Calculated properties

Within r2SCAN meta-GGA, Al2Ti2V [Amm2] is found to have a states at the Fermi level of 0.54 per eV per atom.

Within r²SCAN+rVV10, TiNb2Se6 [C2/m] is found to have a states at the Fermi level of 0.56 per eV per atom.

Cu2Ge [I4/mmm] was studied in r2SCAN meta-GGA, where its states at the Fermi level equals 0.29 per eV per atom.

Within r2SCAN meta-GGA, AuC2CuV4 [P-6m2] is found to have a states at the Fermi level of 0.71 per eV per atom.

LaAuTe [P4/nmm] was studied in r²SCAN+rVV10, where its states at the Fermi level equals 0.058 per eV per atom.

Within r2SCAN meta-GGA, Rh2Ti3Zr [P4mm] is found to have a states at the Fermi level of 0.51 per eV per atom.

Ag3Ba3Pd2 [Cmcm] was studied in r2SCAN meta-GGA, where its states at the Fermi level equals 0.35 per eV per atom.

Within r2SCAN meta-GGA, AlCaCu2S4 [I-42m] is found to have a states at the Fermi level of 0.33 per eV per atom.

CaPd2SbH [Cmcm] was studied in r2SCAN meta-GGA, where its states at the Fermi level equals 0.29 per eV per atom.

Within r2SCAN meta-GGA, Sc5SiSe4 [I4/m] is found to have a states at the Fermi level of 0.48 per eV per atom.

Within r2SCAN meta-GGA, As4CrFe [P2/m] is found to have a states at the Fermi level of 0.36 per eV per atom.

Within r2SCAN meta-GGA, ZrTiCu [P4/mmm] is found to have a states at the Fermi level of 0.52 per eV per atom.